Computed values

Calculations on Cr4SnS8 (space group F-43m) with HSE06 yield a calculated min. direct gap of 0.90 eV and a calculated band gap with SOC of 0.90 eV.
Calculations on Li2ZrSe2S (space group Immm) with HSE06 yield a calculated min. direct gap of 1.75 eV and a calculated band gap with SOC of 1.24 eV.
With B3LYP, we obtain for KSb₅S₈ (space group #7) (on the r2SCAN+rVV10 structure) (remark: it relaxed far from the starting structure) a calculated min. direct gap of 2.66 eV. In the lab, it shows an optical gap of 1.82 eV (crystalline).
Calculations on Na2HI (space group P4/nmm) with HSE06 yield a calculated min. direct gap of 5.05 eV, a calculated band gap with SOC of 4.88 eV and a calculated SOC-corrected minimum direct gap of 4.89 eV.
Calculations on HgSiSb₂ (space group #122) with HSE06+D3 yield a calculated min. direct gap of 0.44 eV, a density ρ of 6.84 g/cc and a signed distance to the hull of all other phases (positive above) of 135 meV atom⁻¹.
Calculations on Ca₅P₃F (space group #193) with HSE06 yield a calculated min. direct gap of 1.33 eV and a calculated band gap with SOC of 1.33 eV.
Calculations on Rb2PaS3 (space group C2/m) with HSE06 yield a calculated min. direct gap of 2.45 eV.
With HSE06, we obtain for IrTeCl2 (space group C2/m) a calculated min. direct gap of 1.98 eV, a calculated band gap with SOC of 1.79 eV and a calculated SOC-corrected minimum direct gap of 1.89 eV.